Simulation summary

- S8SnTa3 [Imm2]: PBE+D3(BJ) unit cell volume (24 atoms) 469.3 Å³
- MgCdS2 [Cm]: PBEsol conventional cell volume 377.7 Å³, number of formula units Z 4